SrPd₅ (0001)/Al₂Ge₂O₇ (111̄) interface by r2SCAN+rVV10 (remark: this method failed a lab check: work of separation) → work of separation 1.39 J/m²
bismuth tantalate (100)/magnesium silicon nitride (120) interface, coincidence cell 2 by r2SCAN+rVV10 → work of separation 2.34 J/m², shortest distance across 1.63 Å, interface dipole 0.919 eV
titanium (101̄0)/FeAl₃Si₂ (100) interface by r2SCAN+rVV10 → work of separation 4.06 J/m², shortest distance across 2.57 Å, contact potential -0.61 eV
palladium (001) on β-silicon nitride-type silicon nitride (101̄0) by r2SCAN+rVV10 (remark: this method failed its lab check) → work of separation 2.58 J/m², work of adhesion (at most twice the metal's surface energy) 2.58 J/m², contact angle 77 degrees
strontium germanate (100)/silver aluminum telluride (110) interface by r2SCAN+rVV10 → work of separation 0.73 J/m², shortest distance across 1.74 Å, interface dipole -1.60 eV
aluminum antimonide (110)/ScAuSn (110) interface by r2SCAN+rVV10 → work of separation 1.94 J/m², shortest distance across 2.71 Å, interface dipole -0.11 eV
bismuth oxyselenide (103)/cubic germanium telluride (110) interface by r2SCAN+rVV10 → work of separation 0.56 J/m², shortest distance across 1.92 Å
calcium cyanamide (011̄2)/boron suboxide (011̄2) interface by r2SCAN+rVV10 → work of separation 1.53 J/m², shortest distance across 1.56 Å, interface dipole -2.14 eV
Ag(001) on Pd2Si(0001) (Fe2P structure) by r2SCAN+rVV10 → work of separation 2.31 J/m², work of adhesion (at most twice the metal's surface energy) 2.31 J/m², contact angle 38 degrees, spacing 1.87 Å
Pd(111) on TaN(10−11) (ε-TaN structure) by r2SCAN+rVV10 (remark: this method failed its lab check) → work of separation 3.63 J/m², work of adhesion (at most twice the metal's surface energy) 3.63 J/m², contact angle 23 degrees
manganese antimonide (101̄0)/Pd₄Se (100) interface by r2SCAN+rVV10 → work of separation 3.04 J/m², shortest distance across 2.55 Å
AgLaOS (001)/zinc gallium telluride (100) interface by r2SCAN+rVV10 → work of separation 0.533 J/m², shortest distance across 2.70 Å
osmium (101̄1)/gallium phosphide (110) interface by r2SCAN+rVV10 (remark: this method failed a lab check: work of separation) → work of separation 3.98 J/m²
YNiBi (110)/cubic lanthanum aluminate (110) interface by r2SCAN+rVV10 → work of separation 1.64 J/m², shortest distance across 2.03 Å, interface dipole 0.11 eV
Bi₂Te₂Se (0001)/sodium arsenide (0001) interface by r2SCAN+rVV10 → work of separation 0.440 J/m², shortest distance across 3.20 Å, interface dipole 1.62 eV
Pmc21 AlInN2(100) [wurtzite (11-20)] on C2/m Gd3BiO3(100) by r2SCAN+rVV10 → work of separation 1.78 J/m², shortest distance across 1.79 Å, interface dipole 1.06 eV
MgCu₂ (110)/silver gallium telluride (101) interface by r2SCAN+rVV10 (remark: this method failed a lab check: work of separation) → work of separation 1.63 J/m²
R-3 Ba2BiSbO6(11-20) on Pa-3 PtAs2(110) by r2SCAN+rVV10 → work of separation 1.04 J/m², shortest distance across 1.79 Å, interface dipole -0.55 eV
molybdenum phosphide (101̄0)/ScAlN₂ (010) [wurtzite (10-10)] interface, coincidence cell 2 by r2SCAN+rVV10 (remark: this method failed a lab check: work of separation) → work of separation 1.84 J/m²
Pt₃Sn (111) on lanthanum scandate (001) by r2SCAN+rVV10 (remark: this method failed a lab check: a work of adhesion's change between two substrates) → work of separation 1.30 J/m², work of adhesion (at most twice the metal's surface energy) 1.30 J/m², contact angle 104 degrees
P-3m1 Pr2O2Se(0001) on F-43m GaAs(111)B by r2SCAN+rVV10 → work of separation 0.980 J/m², shortest distance across 1.83 Å, interface dipole -0.795 eV
zirconium nitride (100)/CoPt (001) interface by r2SCAN+rVV10 → work of separation 2.95 J/m², shortest distance across 2.38 Å, contact potential -3.00 eV
Fm-3m Co2FeAl(110) on P-6m2 LiPd(10-10) by r2SCAN+rVV10 → work of separation 3.83 J/m², shortest distance across 2.51 Å, contact potential 0.23 eV
aluminum arsenide (110)/cubic cadmium sulfide (110) interface by r2SCAN+rVV10 → work of separation 1.62 J/m², shortest distance across 2.30 Å, interface dipole 0.118 eV